DFT results

Task: estimate the r2SCAN result for Rh3Ca2Si in R-3m.
Answer: mean atomic volume 17.1 Å³ per atom

Task: estimate the PBE result for SnPdAuIn in P3m1.
Answer: mean atomic volume 22.2 Å³ per atom